Computed values

Task: estimate the r2SCAN+rVV10 result for KSe5Sr2U (Immm).
Answer: effective hole mass parallel to b 0.37 m_e, mh* along c 2.8 m_e and hole effective mass along the a axis 11 m_e

Task: estimate the HSE06 result for the (001) surface of BaIr2 (P4332) (8.4 Å film).
Answer: N(E) within ~0.2 eV of EF 0.478 states/eV per atom

Task: estimate the HSE06 result for FeVTe2 (Pmna).
Answer: calculated lowest direct bandgap 0.30 eV

Q: What does PBEsol give for Si3Sr2Zn (Cm)?
A: The K0 is 52 GPa.

Q: What does HSE06 give for N4V3W (P3m1)?
A: The formation enthalpy is -0.65 eV/atom.

Task: estimate the HSE06 result for Al2CoNi (P4/mmm) (fixed CoNiZn2 cell).
Answer: lowest zone-center optical phonon frequency (negative if imaginary) 129.6 cm⁻¹

Q: What does r2SCAN give for C2Ge3Sn (P3m1) (+1.6% biaxial strain parallel to (0001), zero out-of-plane strain)?
A: The lowest zone-center optical phonon frequency (negative if imaginary) is 73.57 cm⁻¹.

Q: What does BEEF-vdW give for Co2GeSiZr (Cmme) (superlattice with 2/2 periodicity)?
A: The N(E) within ~0.4 eV of EF is 0.656 states/eV per atom.

Q: What does HSE06 give for CaGeMg3N4 (Cm)?
A: The calculated VBM–CBM gap is 2.32 eV.

Task: estimate the r2SCAN with HSE06 band edges result for Cr replacing Zn in chalcopyrite As2SiZn.
Answer: number of unpaired electrons in the +1 charge state 3, number of unpaired electrons in the 0 charge state 4 and number of unpaired electrons in the -1 charge state 5

Q: What does r2SCAN give for GeO8Sn3 (Pmmm) (remark: doubtful: two programs disagree under PBEsol)?
A: The calculated minimum vertical band gap is 1.538 eV.

Q: What does r2SCAN give for Cu2HfNb (P4mm)?
A: The formation enthalpy is -0.01 eV/atom.

In experiments on MgO3Sn (phase not stated), the optical gap is 3.38 eV (film, direct allowed, spray-deposited from 1:1 Mg:Sn solution, annealed at 500 C, Tauc plot).
Q: What does DD-r2SCANH with spin-orbit coupling give for ilmenite-type MgO3Sn (R-3)?
A: The calculated VBM–CBM gap is 5.94 eV.

Task: estimate the r2SCAN result for Ca2ZnWN4 (Pmn21).
Answer: electron DOS effective mass 3.1 m_e, CB effective density of states at 300 K 1.3e+20 cm^-3, energy separation to the next conduction band 0.52 eV, hole effective mass 5.2 m_e, density of states effective mass of holes 7.6 m_e and effective density of states at the valence band edge at 300 K 5.2e+20 cm^-3

Q: What does r2SCAN give for Ir3Mn2Rh4 (C2/m)?
A: The Mn 3d contribution to N(EF) in states per eV per Mn atom is 0.52, the Rh 4d contribution to N(EF) in states per eV per Rh atom is 0.97 and the Ir 5d contribution to N(EF) in states per eV per Ir atom is 0.97.

Task: estimate the r2SCAN+U result for MnNbO4 (I-4m2).
Answer: average Bader charge of Mn 1.86 e, average Bader charge of Nb 2.91 e and average Bader charge of O -1.19 e

Task: estimate the r2SCAN result for Ca2Ni4IrSb3 (P-4m2).
Answer: K0 102 GPa

Q: What does r2SCANh give for GaO6RhW (P42nm)?
A: The calculated VBM–CBM gap is 1.77 eV.

Task: estimate the r2SCAN+rVV10 result for BiN3S4Cl4 (P-1).
Answer: dNN(N–S) 1.54 Å and dNN(Bi–Cl) 2.53 Å

Task: estimate the r2SCAN shifted to the HSE06 gap result for CsF6NaPu (P-31c).
Answer: refractive index in the long-wavelength limit 1.41, ε∞ 1.98, real refractive index (589 nm) 1.42, optical birefringence (λ → ∞) 0.024, birefringence value (Δn) at λ = 589 nm 0.026 and Abbe number (νd) 74

Task: estimate the r2SCAN result for HfMo4Ta5 (P4/mmm).
Answer: principal component of the electric field gradient at the hafnium site -3.38 ×10²¹ V/m², ηQ(Hf) 0.00, magnitude of the Hf quadrupole coupling constant 276 MHz and highest-frequency Hf NQR line 59.1 MHz

Task: estimate the r2SCAN+rVV10 result for a (11-20) slab of Ga6LiSi (R-3m).
Answer: electron work function 4.39 eV

Q: What does r2SCAN give for BeS4Zn3 (R3m)?
A: The 298 K rms displacement ⟨u_c²⟩^(1/2) of zinc atoms is 0.098 Å, the Zn RMS displacement ⊥ c at 298 K is 0.100 Å, the 298 K rms displacement ⟨u_c²⟩^(1/2) of beryllium atoms is 0.093 Å, the Be RMS displacement ⊥ c at 298 K is 0.104 Å, the 298 K rms displacement ⟨u_c²⟩^(1/2) of sulfur atoms is 0.084 Å and the S RMS displacement ⊥ c at 298 K is 0.087 Å.

Q: What does r2SCAN+rVV10 give for BeH4O4P2 (P41212) (remark: without LO-TO splitting)?
A: The top zone-centre optical mode is 2483 cm⁻¹.

Q: What does vdW-DF give for MnCuSn2S6 (Pm)?
A: The total magnetic moment per atom is 0.44 μ_B/atom.

Task: estimate the r2SCAN result for Sr3Ag7Ga2 (R-3m).
Answer: average interband ε₂ between 800 and 2500 nm 49

Q: What does r2SCAN with HSE06 band edges give for Si replacing vanadium in palmierite-type Ba3O8V2?
A: The (0/+) charge transition level below the CBM is 4.97 eV, the (−/0) charge transition level above the VBM is 1.45 eV and the (−/0) charge transition level below the CBM is 3.94 eV.

Q: What does HSE06 give for O9P2V2 (Pnma)?
A: The maximum magnitude of the atomic-sphere moment μ(V) is 0.84 μB.

Q: What does HSE06 give for C14H24Ag2F4O4S4 (P-1)?
A: The calculated VBM–CBM gap is 4.84 eV.

Task: estimate the r2SCAN+rVV10 result for P-62m TaN(10-11) on Fm-3m DyH2(110).
Answer: work of interfacial separation 2.10 J m-2, minimum interfacial distance 1.95 Å and V_CPD 2.27 eV

Q: What does r2SCAN+D3(BJ) give for HfSeTe (C2/m) (+1.5% biaxial strain parallel to (100))?
A: The lowest zone-center optical phonon frequency (negative if imaginary) is 54.88 cm⁻¹.

Task: estimate the r2SCAN+rVV10 result for AsBaBiZn (I4/mmm).
Answer: volume-normalized absorption cross section of a small nanosphere in water (400–700 nm) 15 μm²/μm³ and volume-normalized absorption cross section of a small nanosphere in water (700–1350 nm) 8.5 μm²/μm³